AuTeSe (space group P2/c), neutral gold vacancy defect (VAu) (4-fold site), 24-atom supercell by DFT-r2SCAN => average outward relaxation of the first-neighbor shell around the defect 0.124 angstrom, maximum displacement of a host atom from its unrelaxed position 0.357 angstrom
ZrFe3 (space group P-4m2) by DFT-r2SCAN => total magnetic moment per atom 1.6 μ_B/atom
La2Cu4Al3Sn (space group P-4m2) by DFT-r2SCAN => Re(ε) at 633 nm -1.3, imaginary part of the relative permittivity at 633 nm 16
AuOF (space group R-3), oxygen vacancy defect (VO) by r2SCAN with HSE06 band edges (remark: further charges may be stable) => number of unpaired electrons in the 0 charge state 0.00, number of unpaired electrons in the -1 charge state 1
RbHgScF6 (space group P312) by r2SCAN+rVV10 => V/N 19 Å³ per atom
C12H26Cl2N6O12Pd (space group P-1) by r2SCAN+rVV10 => occupation n_2p per N atom 3.0, band center ε_2p − E_VBM of occupied N states -6.29 eV, occupation n_1s per H atom 0.6, band center ε_1s − E_VBM of occupied H states -5.47 eV, occupation n_4d per Pd atom 8.8, band center ε_4d − E_VBM of occupied Pd states -1.35 eV
Sr2YNbO6 (space group P21/c) by DFT-r2SCAN => formation energy relative to the convex hull 0.0 meV/atom, cohesive energy Ec 6.51 eV atom⁻¹, theoretical density 5.34 g/cm3
Ca2Pt2Ag (space group C2/c) by DFT-r2SCAN => N(EF) with SOC 0.32 per eV per atom